{"formula": "C18H30N4S2", "sg": "#2", "xc": "r2SCAN+rVV10", "distance to the convex hull [meV per atom]": 133, "atomization energy per atom [eV per atom]": 4.44, "crystal density [g/cm^3]": 1.25}
{"formula": "TlWAsO6", "sg": "Ima2", "xc": "DFT-r2SCAN", "distance to the convex hull [meV per atom]": 9, "atomization energy per atom [eV per atom]": 5.04, "crystal density [g/cm^3]": 7.65, "E_form (SOC) [eV per atom]": -1.685}
{"formula": "CsZn4(BO3)3", "sg": "#13", "xc": "DFT-r2SCAN", "distance to the convex hull [meV per atom]": 2, "atomization energy per atom [eV per atom]": 5.12, "crystal density [g/cm^3]": 4.26}
{"formula": "Pu2RhCu3", "sg": "R-3m", "xc": "DFT-r2SCAN", "remark": "One compound that might be among its lowest competing phases, Pu31Rh20 (space group I4/mcm, with 102 atoms in its primitive cell), went uncalculated, so the energy above the hull may be too low", "distance to the convex hull [meV per atom]": 7}
{"formula": "TlAuBr2Cl2", "sg": "#15", "xc": "r2SCAN+rVV10", "distance to the convex hull [meV per atom]": 0.0, "atomization energy per atom [eV per atom]": 2.61, "crystal density [g/cm^3]": 6.11, "E_form (SOC) [eV per atom]": -0.621}
{"formula": "CoAlO3", "sg": "#148", "xc": "r2SCAN+U", "distance to the convex hull [meV per atom]": 48, "crystal density [g/cm^3]": 5.21}
{"formula": "ReTeS", "sg": "#216", "xc": "DFT-r2SCAN", "distance to the convex hull [meV per atom]": 0.0, "atomization energy per atom [eV per atom]": 4.70, "crystal density [g/cm^3]": 8.82, "E_form (SOC) [eV per atom]": -0.405}
{"formula": "Np2PuF11", "sg": "#72", "xc": "r2SCAN+U", "distance to the convex hull [meV per atom]": 51, "crystal density [g/cm^3]": 6.19}
{"formula": "ZnIn2Se2S2", "sg": "#5", "xc": "r2SCAN+rVV10", "distance to the convex hull [meV per atom]": 20, "atomization energy per atom [eV per atom]": 3.42, "crystal density [g/cm^3]": 4.86}
{"formula": "KCeP2S6", "sg": "#14", "xc": "DFT-r2SCAN", "distance to the convex hull [meV per atom]": 0.0, "atomization energy per atom [eV per atom]": 4.10, "crystal density [g/cm^3]": 2.93}
{"formula": "K4ScNp3Se8", "sg": "R-3m", "xc": "r2SCAN+rVV10", "distance to the convex hull [meV per atom]": 12, "atomization energy per atom [eV per atom]": 4.58, "crystal density [g/cm^3]": 5.49, "E_form (SOC) [eV per atom]": -1.776}
{"formula": "AcH2F", "sg": "#194", "xc": "DFT-r2SCAN", "distance to the convex hull [meV per atom]": 35, "atomization energy per atom [eV per atom]": 4.21, "crystal density [g/cm^3]": 6.93, "E_form (SOC) [eV per atom]": -1.937}